Calculated properties

Calculations on Ti3ZrC4 (No. 221) with HISS+SOC yield a calculated band-gap energy of 0.00 eV.
With r2SCAN, we obtain for GaRu2 (No. 139) an ε″ (interband, 0.5 eV) of 76, an ε″ (interband, 0.75 eV) of 53, an ε″ (interband, 1 eV) of 52, an ε″ (interband, 1.25 eV) of 34, an ε″ (interband, 1.5 eV) of 30 and an ε″ (interband, 2 eV) of 28.
Calculations on an isolated sheet of TlLaI (No. 164) (1-layer) with HSE06+D3 yield a calculated band-gap energy of 0.67 eV.
With HSEsol, we obtain for rock-salt MgS (No. 225) a C33 of 159 GPa, a C44 of 58.6 GPa and a C66 of 58.6 GPa.